DFT results

[r2SCAN+U+rVV10] RbV2Br6 [C2/m]: spin polarisation of current = 100 %
[r2SCAN+rVV10] CsNaMnS3 [Cmcm]: spin polarisation of current = 100 %